Computed values

Sr2MgAu3Ga4 [P-4m2] was studied in r2SCAN, where its energy above hull equals 58 meV/atom, its cohesive energy equals 3.28 eV/atom, its states at Fermi level equals 0.47 per eV per atom, its unenhanced Sommerfeld coefficient equals 11.0 mJ/(mol K²), its density equals 8.19 g/cm³ and its formation energy with spin-orbit coupling equals -0.602 eV/atom.
monoclinic Y6Te5Se [C2/m, #12] was studied in r2SCAN+rVV10, where its energy above hull equals 31 meV/atom, its cohesive energy equals 5.08 eV/atom, its states at Fermi level equals 0.29 per eV per atom, its unenhanced Sommerfeld coefficient equals 8.2 mJ/(mol K²), its density equals 6.14 g/cm³ and its formation energy with spin-orbit coupling equals -1.630 eV/atom.
Y3Mg3PdCuAu [P-6] was studied in r2SCAN, where its energy above hull equals 1 meV/atom, its cohesive energy equals 3.76 eV/atom, its states at Fermi level equals 0.77 per eV per atom, its unenhanced Sommerfeld coefficient equals 16.29 mJ/(mol K²), its density equals 5.96 g/cm³ and its formation energy with spin-orbit coupling equals -0.561 eV/atom.
WMo2Al [Ama2] was studied in r2SCAN, where its energy above hull equals 8 meV/atom, its cohesive energy equals 5.90 eV/atom, its states at Fermi level equals 0.44 per eV per atom, its unenhanced Sommerfeld coefficient equals 4.16 mJ/(mol K²), its density equals 11 g/cm³ and its formation energy with spin-orbit coupling equals -0.190 eV/atom.
Ba6AuIn2N [P21/c] was studied in r2SCAN, where its energy above hull equals 33 meV/atom, its cohesive energy equals 3.08 eV/atom, its states at Fermi level equals 0.42 per eV per atom, its unenhanced Sommerfeld coefficient equals 9.9 mJ/(mol K²), its density equals 5.25 g/cm³ and its formation energy with spin-orbit coupling equals -0.554 eV/atom.
Within r2SCAN, orthorhombic Pd8Cu2S [Immm, #71] is found to have an energy above hull of 64 meV/atom, a cohesive energy of 4.04 eV/atom, a states at Fermi level of 0.63 per eV per atom, an unenhanced Sommerfeld coefficient of 16.5 mJ/(mol K²) and a density of 10.45 g/cm³.
Within r2SCAN, Ba8PtAg2In [P2/m] is found to have an energy above hull of 93 meV/atom, a cohesive energy of 2.82 eV/atom, a states at Fermi level of 0.95 per eV per atom, an unenhanced Sommerfeld coefficient of 26.9 mJ/(mol K²), a density of 4.34 g/cm³ and a formation energy with spin-orbit coupling of -0.295 eV/atom.
Ba2Ag2In [C2/m] was studied in r2SCAN, where its energy above hull equals 64 meV/atom, its cohesive energy equals 2.79 eV/atom, its states at Fermi level equals 0.53 per eV per atom, its unenhanced Sommerfeld coefficient equals 6.20 mJ/(mol K²) and its density equals 6.08 g/cm³.